crystal  space group  functional  result
Y$_4$N$_3$F  Cmmm  r²SCAN  44 component of the elastic stiffness tensor in Voigt notation 89.1 GPa; 55 component of the elastic stiffness tensor in Voigt notation 109 GPa; 66 component of the elastic stiffness tensor in Voigt notation 82.4 GPa
YP$_3$O$_9$  C222$_1$  r²SCAN  44 component of the elastic stiffness tensor in Voigt notation 21.9 GPa; 55 component of the elastic stiffness tensor in Voigt notation 26.6 GPa; 66 component of the elastic stiffness tensor in Voigt notation 45.3 GPa
hexagonal FeGe  P6/mmm  r²SCAN  11 component of the elastic stiffness tensor in Voigt notation 222 GPa; 12 component of the elastic stiffness tensor in Voigt notation 73.4 GPa; 13 component of the elastic stiffness tensor in Voigt notation 51.7 GPa; 33 component of the elastic stiffness tensor in Voigt notation 251 GPa; 44 component of the elastic stiffness tensor in Voigt notation 46.3 GPa
Ba-Pt-Ga compound Ba$_2$PtGa$_3$  Pmm2  r²SCAN  11 component of the elastic stiffness tensor in Voigt notation 89.7 GPa; 12 component of the elastic stiffness tensor in Voigt notation 22.3 GPa; 13 component of the elastic stiffness tensor in Voigt notation 42.5 GPa; 22 component of the elastic stiffness tensor in Voigt notation 69.4 GPa; 23 component of the elastic stiffness tensor in Voigt notation 32.7 GPa; 33 component of the elastic stiffness tensor in Voigt notation 88.7 GPa
yttrium scandium chromium boride YScCr$_2$B$_8$  Pmc2$_1$  r²SCAN  11 component of the elastic stiffness tensor in Voigt notation 412 GPa; 12 component of the elastic stiffness tensor in Voigt notation 72.4 GPa; 13 component of the elastic stiffness tensor in Voigt notation 66.0 GPa; 22 component of the elastic stiffness tensor in Voigt notation 516 GPa; 23 component of the elastic stiffness tensor in Voigt notation 84.3 GPa; 33 component of the elastic stiffness tensor in Voigt notation 526 GPa
V$_2$(PO$_4$)$_3$  P$\bar{1}$  r2SCAN+U  45 component of the elastic stiffness tensor in Voigt notation 0.5 GPa; 46 component of the elastic stiffness tensor in Voigt notation -10.7 GPa; 56 component of the elastic stiffness tensor in Voigt notation -4.8 GPa
W-Mn-Pt compound WMn$_2$Pt$_9$  P4/mmm  r²SCAN  11 component of the elastic stiffness tensor in Voigt notation 345 GPa; 12 component of the elastic stiffness tensor in Voigt notation 194 GPa; 13 component of the elastic stiffness tensor in Voigt notation 195 GPa; 33 component of the elastic stiffness tensor in Voigt notation 335 GPa; 44 component of the elastic stiffness tensor in Voigt notation 122 GPa; 66 component of the elastic stiffness tensor in Voigt notation 125 GPa
Ca(OH)2  C2/c  r²SCAN  46 component of the elastic stiffness tensor in Voigt notation -8.2 GPa
Rh-Pt-Ga compound RhPtGa$_3$  Immm  r²SCAN  44 component of the elastic stiffness tensor in Voigt notation 39.2 GPa; 55 component of the elastic stiffness tensor in Voigt notation 82.0 GPa; 66 component of the elastic stiffness tensor in Voigt notation 40.1 GPa
Ge$_2$TeS$_2$  Cc  r2SCAN+rVV10  44 component of the elastic stiffness tensor in Voigt notation 7.2 GPa; 55 component of the elastic stiffness tensor in Voigt notation 8.4 GPa; 66 component of the elastic stiffness tensor in Voigt notation 13.8 GPa; 15 component of the elastic stiffness tensor in Voigt notation -0.9 GPa; 25 component of the elastic stiffness tensor in Voigt notation -0.7 GPa; 35 component of the elastic stiffness tensor in Voigt notation -1.1 GPa
CrNb$_3$(PO$_4$)$_6$  R3  r2SCAN+U and HSE06  15 component of the elastic stiffness tensor in Voigt notation -0.4 GPa
Hf-Ni-Zn compound Hf$_2$NiZn$_3$  Pmm2  r²SCAN  44 component of the elastic stiffness tensor in Voigt notation 60.3 GPa; 55 component of the elastic stiffness tensor in Voigt notation 63.0 GPa; 66 component of the elastic stiffness tensor in Voigt notation 70.2 GPa
MoAl  P4/nmm  r²SCAN  11 component of the elastic stiffness tensor in Voigt notation 313 GPa; 12 component of the elastic stiffness tensor in Voigt notation 91.8 GPa; 13 component of the elastic stiffness tensor in Voigt notation 131 GPa; 33 component of the elastic stiffness tensor in Voigt notation 273 GPa; 44 component of the elastic stiffness tensor in Voigt notation 136 GPa; 66 component of the elastic stiffness tensor in Voigt notation 118 GPa
zinc zirconium sulfide ZnZr$_4$S$_8$  R$\bar{3}$m  r²SCAN  11 component of the elastic stiffness tensor in Voigt notation 133 GPa; 12 component of the elastic stiffness tensor in Voigt notation 39.3 GPa; 13 component of the elastic stiffness tensor in Voigt notation 14.8 GPa; 33 component of the elastic stiffness tensor in Voigt notation 55.6 GPa; 44 component of the elastic stiffness tensor in Voigt notation 12.1 GPa; 14 component of the elastic stiffness tensor in Voigt notation 1.0 GPa
nickel cobalt vanadium oxide NiCoV$_4$O$_{12}$  P1  r2SCAN+U  45 component of the elastic stiffness tensor in Voigt notation -3.3 GPa; 46 component of the elastic stiffness tensor in Voigt notation -4.3 GPa; 56 component of the elastic stiffness tensor in Voigt notation -0.9 GPa
Sc5IrAu2  Pbam  r²SCAN  44 component of the elastic stiffness tensor in Voigt notation 41.9 GPa; 55 component of the elastic stiffness tensor in Voigt notation 42.5 GPa; 66 component of the elastic stiffness tensor in Voigt notation 32.1 GPa
GeSi$_{15}$  P$\bar{1}$  r²SCAN  11 component of the elastic stiffness tensor in Voigt notation 176 GPa; 12 component of the elastic stiffness tensor in Voigt notation 54.2 GPa; 13 component of the elastic stiffness tensor in Voigt notation 56.5 GPa; 22 component of the elastic stiffness tensor in Voigt notation 196 GPa; 23 component of the elastic stiffness tensor in Voigt notation 36.1 GPa; 33 component of the elastic stiffness tensor in Voigt notation 194 GPa
barium copper arsenide BaCu$_4$As$_2$  Cmmm  r²SCAN  44 component of the elastic stiffness tensor in Voigt notation 28.2 GPa; 55 component of the elastic stiffness tensor in Voigt notation 12.2 GPa; 66 component of the elastic stiffness tensor in Voigt notation 34.8 GPa
KS3  P21/c  r2SCAN+rVV10  11 component of the elastic stiffness tensor in Voigt notation 39.6 GPa; 12 component of the elastic stiffness tensor in Voigt notation 3.6 GPa; 13 component of the elastic stiffness tensor in Voigt notation 7.0 GPa; 22 component of the elastic stiffness tensor in Voigt notation 28.4 GPa; 23 component of the elastic stiffness tensor in Voigt notation 10.3 GPa; 33 component of the elastic stiffness tensor in Voigt notation 21.2 GPa
NbNi9As2  P4/mmm  r²SCAN  11 component of the elastic stiffness tensor in Voigt notation 295 GPa; 12 component of the elastic stiffness tensor in Voigt notation 163 GPa; 13 component of the elastic stiffness tensor in Voigt notation 157 GPa; 33 component of the elastic stiffness tensor in Voigt notation 277 GPa; 44 component of the elastic stiffness tensor in Voigt notation 79.5 GPa; 66 component of the elastic stiffness tensor in Voigt notation 98.3 GPa
rhodium gold silicide Rh$_2$AuSi  P4/mmm  r²SCAN  11 component of the elastic stiffness tensor in Voigt notation 346 GPa; 12 component of the elastic stiffness tensor in Voigt notation 153 GPa; 13 component of the elastic stiffness tensor in Voigt notation 153 GPa; 33 component of the elastic stiffness tensor in Voigt notation 276 GPa; 44 component of the elastic stiffness tensor in Voigt notation 68.0 GPa; 66 component of the elastic stiffness tensor in Voigt notation 47.2 GPa
rubidium lead oxide Rb$_4$PbO$_4$  P$\bar{1}$  r²SCAN  44 component of the elastic stiffness tensor in Voigt notation 12.3 GPa; 55 component of the elastic stiffness tensor in Voigt notation 12.9 GPa; 66 component of the elastic stiffness tensor in Voigt notation 13.2 GPa; 14 component of the elastic stiffness tensor in Voigt notation -2.5 GPa; 15 component of the elastic stiffness tensor in Voigt notation 5.0 GPa; 16 component of the elastic stiffness tensor in Voigt notation -0.2 GPa
titanium vanadium telluride Ti$_2$VTe$_4$  C2/m  r2SCAN+rVV10  11 component of the elastic stiffness tensor in Voigt notation 107 GPa; 12 component of the elastic stiffness tensor in Voigt notation 33.0 GPa; 13 component of the elastic stiffness tensor in Voigt notation 21.9 GPa; 22 component of the elastic stiffness tensor in Voigt notation 104 GPa; 23 component of the elastic stiffness tensor in Voigt notation 36.3 GPa; 33 component of the elastic stiffness tensor in Voigt notation 120 GPa
Ni-Pt compound Ni$_3$Pt$_2$  P$\bar{1}$  r²SCAN  45 component of the elastic stiffness tensor in Voigt notation -5.3 GPa; 46 component of the elastic stiffness tensor in Voigt notation -14.3 GPa; 56 component of the elastic stiffness tensor in Voigt notation 3.3 GPa